Compound, Space group, Functional, Mass-specific isochoric heat capacity at 298 K [J/g·K]
LiRaYS₃, Cmcm, r²SCAN, 0.324